DFT results

With r2SCAN, we obtain for LaZrAg2Sb2 [P-3m1] an energy of formation of -0.5 eV/atom.
Calculations on PbTaS2 [P63/mmc] with r2SCAN yield a shear modulus of 29 GPa and a Young's modulus of 77 GPa.
Calculations on GeOF2 [Pnna] with r²SCAN+rVV10 (remark: without LO-TO splitting) yield a top optical phonon of 916 cm-1.
With r²SCAN+U, we obtain for Ba2La4CuPtO10 [Cmmm] an electrons per atom (filled shells, Cu 3d) of 9.2, a band centre from the valence band top (filled shells, Cu 3d) of -4.30 eV, an electrons per atom (filled shells, Pt 5d) of 8.2, a band centre from the valence band top (filled shells, Pt 5d) of -2.51 eV, an electrons per atom (filled shells, O 2p) of 4.9 and a band centre from the valence band top (filled shells, O 2p) of -2.66 eV.